| crystal | symmetry | method | B [GPa] |
|---|---|---|---|
| Sr3Bi2Te2S4 | R-3m | r2SCAN+rVV10 | 36.5 |
| ZrSeS | P21/m | r2SCAN+rVV10 | 27.3 |
| Sr₆CaHfB₆O₁₈ | R-3, No. 148 | r2SCAN | 68.0 |
| Gd2Bi2O7 | Fd-3m | r2SCAN | 142 |
| Ba2Y(BO3)2Cl | P21/m | r2SCAN | 70.8 |
| anti-ThCr2Si2-type BiCe₂O₂ | - | r2SCAN | 52.1 |
| Sr₄OI₆ | P6₃mc, No. 186 | r2SCAN+rVV10 | 28.9 |
| Nb₂LiO₄ | Pnnm, No. 58 | r2SCAN | 86.6 |
| Ti₂AgS₄ | C2/m, No. 12 | r2SCAN | 56.3 |
| FeTaB₄ | P6/mmm, No. 191 | r2SCAN | 177 |
| CuLaS₂ | P2₁/c, No. 14 | r2SCAN | 70.1 |
| CeTl₂Sb₂S₆ | C2/m, No. 12 | r2SCAN+rVV10 | 35.4 |